DFT results

Within r²SCAN, La3InGa2 (space group P4/mmm) is found to have a convex hull distance ΔE_hull of 56 meV/atom, a cohesive energy per atom of 3.94 eV/atom, a N(EF) of 0.44 per eV per atom, a γ_bare of 6.24 mJ/(mol K²) and a crystallographic density Dx of 6.59 g/cm3.